DFT results

| compound | symmetry | case | theory | remark | result |
|---|---|---|---|---|---|
| LiIrSe2 | P-3m1 | at 4 GPa | r²SCANh | - | calculated smallest direct gap 1.673 eV |
| cubic HoRh (111)/hexagonal MoS2 (0001) interface | - | - | r²SCAN+rVV10 | this method failed a lab check: work of separation | work of separation 1.44 J/m² |
| ordered Sn0.5Ge0.5P | Ima2, #46 | - | r2SCAN | - | nearest neighbours (Ge–P) 2.40 Å; nearest neighbours (Sn–P) 2.58 Å |
| GaBP2 | P-4m2, #115 | on the lattice of GaBAs2 | M05-2X | - | calculated smallest direct gap 3.829 eV |
| V3WSi2C2 | P3m1, #156 | - | optB88-vdW | doubtful: it includes the strain energy of another functional's geometry | formation energy -0.40 eV per atom |
| CaAl2As2O7 | R32, #155 | - | r2SCAN | signs depend on the cell's orientation | piezoelectric stress coefficient (e11) 0.23 C/m²; piezoelectric stress coefficient (e14) 0.03 C/m² |
| AuInSe2 | P4_2/m, #84 | - | r2SCAN | - | bulk modulus 11 GPa |
| C32H16F12N6O4S8Zn | P-1, #2 | - | r²SCAN+rVV10 | - | energy above hull 341 meV/atom; cohesive energy 4.94 eV/atom; density 1.91 g/cm³ |
| NaCl3 | R-3m, #166 | +1% uniaxial strain along [1-100] | HSE06 | - | electron effective mass 0.75 electron masses |
| Ge2STe2Se | Cm | - | rVV10 | - | density of states within about 0.4 eV of the Fermi level 0.407 states/eV per atom; highest zone-centre vibration of the computed cell 348.2 cm⁻¹; energy of mixing from Ge2SSe3 and Ge2STe3 in the Cm structure 5.878 meV/atom |
| KCdYF6 | P312 | - | DSH | - | calculated smallest direct gap 11.52 eV |
| CsTmZnSe3 | Cmcm, #63 | Ni_{Zn} center | DD-RSH-CAM | 4f levels left out | transition level above valence band (0/-1) 3.00 eV; transition level below conduction band (0/-1) 0.67 eV |
| ordered W0.75Mo0.25TeSe | P3m1, #156 | - | r²SCAN+rVV10 | - | shear modulus 34.8 GPa; Young's modulus 83.4 GPa; Poisson ratio 0.20; density 8.85 g/cm³; hydrostatic bulk modulus 36.9 GPa; universal anisotropy index 3.1 |
| BaCuScTe2Se | Cmcm, #63 | - | r²SCAN+rVV10 | - | quadrupole coupling size (Cu) 3.45 MHz; highest NQR line (Cu) 1.73 MHz; field gradient Vzz (Sc) 0.51 ×10²¹ V/m²; field gradient's asymmetry (Sc) 0.77; quadrupole coupling size (Sc) 2.74 MHz; highest NQR line (Sc) 0.549 MHz |
| Zr4PdPt3Ge4 | P-43m, #215 | - | PET-MAD-S 1.6 (machine-learned potential) | - | lowest optical phonon at the zone centre (negative if imaginary) 92.81 cm⁻¹ |
| Pb3SnSe2Te2 | Cm, #8 | - | r2SCAN | - | median energy of the optical transitions 2.414 eV |